Computed values

Crystal & Symmetry & Method & Ground-state direct-exciton binding energy [eV] \\
\hline
SrO3 & Aea2 & HSE06+BSE & 2.558 \\